crystal  space group  case  method  remark  result  experiment
BaGa2SiTe6  I422  -  HSE06  -  computed band gap 1.11 eV  -
ε-ZrH2  No. 139  external pressure of 8 GPa  PBEsol  -  density of states within about 0.2 eV of the Fermi level 0.169 states/eV per atom; mean Fermi velocity 4.983 10⁵ m/s; Drude plasma energy (mean over directions) 3.926 eV; Drude plasma energy (in the basal plane) 3.871 eV; Drude plasma energy (along c) 4.034 eV; resistivity times mean free path, ρλ (mean over directions) 19.13 10⁻¹⁶ Ω m²  -
NaZn4SbTe3  P63mc  -  r2SCAN  -  magnetic moment 0.00 μB per atom  -
KSbO2  No. 15  -  rev-vdW-DF2  -  density 4.31 g/cm³; energy above competing phases -38 meV/atom  -
Hf2W2SiH5  No. 129  metal: Li, role: anode, start: crystal  r2SCAN  the crystal is unstable  mean voltage with Li down to 0.05 V 0.78 V  -
Ca2In  No. 62  -  r2SCAN, for the best-conducting or the mean polarisation  above a zero of ε1 at 0.80 eV that is too damped to count  energy of the lowest plasmon for the best-conducting or the mean polarisation 10.73 eV  -
PdUO4  No. 139  -  r2SCAN+rVV10  -  formation energy -2.23 eV per atom  -
GdRhBi  No. 62  -  r2SCAN  -  magnetic moment 0.00 μB per atom  -
Ba2Sr2Cu3FeO8  No. 115  -  r2SCAN  -  formation energy -2.01 eV per atom  -
(11-20) delta-WN surface  No. 187  film thickness 7.2 Å  PBE  -  surface energy 1.77 J/m²  -
BiSCl  Pnma  -  optB86b-vdW  -  density 5.59 g/cm³; energy above competing phases 28 meV/atom  density 6.04 g/cm³ (298 K, X-ray)
CdZnS2  P-4m2  +2.4% biaxial strain in the (001) plane, other dimensions held  PBEsol  -  lowest optical phonon at the zone centre (negative if imaginary) 71.69 cm⁻¹  -